Computed values

Pt₆PdCoSi₂Ge₂ (Pm, no. 6), 1/1 superlattice | hybrid DFT (HSE06) | theoretical bandgap energy: 0.00 eV
BaCaHgP2 (Cmc21) | r²SCAN+rVV10 shifted to the HSE06 gap | theoretical blueshift of the absorption onset from the bandgap: 0.25 eV | threshold energy for direct absorption of 10 per micrometer: 2.19 eV | α_dir(589 nm): 9.3 per μm | ideal solar cell efficiency η (thickness L = 0.5 μm, direct absorption): 26.3 %
Mo₄Y₂Si₃C₃ (C2/c, no. 15) | DFT (r2SCAN) | intraband plasma frequency: 2.52 eV | root-mean-square Fermi velocity: 3.12 ×10⁵ m/s | resistivity–mean free path product (ρλ): 26.1 ×10⁻¹⁶ Ω m² | plasma frequency along the direction where it is lowest: 2.04 eV | largest intraband plasma frequency: 3.14 eV | electrical resistivity times electron mean free path (ρ·λ) for transport along the best axis: 17.6 ×10⁻¹⁶ Ω m²
Ca₂NF (Fd-3m, no. 227) | DFT (r2SCAN) | F_vib(50 K): 48 meV/atom | F_vib(100 K): 46 meV/atom | F_vib(200 K): 35 meV/atom | F_vib(298 K): 15 meV/atom | F_vib(600 K): -87 meV/atom | F_vib(1000 K): -281 meV/atom
Mn₆YGe₆ (P6/mmm, no. 191) | r²SCAN+DMFT at 600 K with a fixed double counting | magnetic-ion PDOS normalized to the total DOS at the poorer DMFT gap edge (0 when the gap is absent or determined by a wide band): 0.00 % | DMFT lasting moment m averaged over the Mn sites: 1.80 Bohr magnetons
In₃Ni₂Mg₈ (Cmmm, no. 65) | DFT (r2SCAN) | unscreened intraband plasma energy: 5.06 eV | smallest principal value of unscreened ħω_p: 3.66 eV | first (lowest) plasmon energy: 11.57 eV | plasmonic figure of merit −ε′/ε″ at 633 nm: 0.55 | percentage of solar radiation absorbed by an opaque slab: 26 % | VLT (10 nm film): 20 %
Nb₂CSb (P6₃/mmc, no. 194), using the Hf₂CSb cell parameters | DFT (PBEsol) | electronic density of states near the Fermi level (within about 0.2 eV): 0.707 states/eV per atom
TlKB₂Cl₈ (R-3, no. 148) | r²SCAN+rVV10 | principal component of the electric field gradient at the boron site: -0.166 ×10²¹ V/m² | asymmetry parameter η of the B EFG tensor: 0.00 | B quadrupolar coupling magnitude: 0.163 MHz | highest-frequency B NQR line: 0.082 MHz
Sr3W2O9 (R-3c) | hybrid DFT (HSE06) | theoretical bandgap energy: 4.94 eV
MoBa₃O₆ (C2/m, no. 12) | GW (G0W0 from r²SCAN) | theoretical bandgap energy: 3.60 eV
Na2Te (Fm-3m), on the r2SCAN+rVV10 structure | DD-r²SCANH with spin-orbit coupling | theoretical bandgap energy: 3.66 eV
TaTl₃S₄ (I-43m, no. 217) | r²SCAN+rVV10 | me* (DOS): 5.1 mₑ | 300 K effective density of conduction-band states NC: 2.9e+20 cm^-3 | spacing of the two lowest CBs: 0.00 eV | mh: 1.1 mₑ | hole density-of-states effective mass: 4.2 mₑ | effective DOS Nv (T = 300 K): 2.2e+20 cm^-3